Simulation summary

According to r2SCAN, Mn2AsTe in P-6m2 has a mean Bader atomic volume of manganese of 12.7 Å^3, a mean Bader atomic volume of arsenic of 26.2 Å^3 and a mean Bader atomic volume of tellurium of 31.7 Å^3.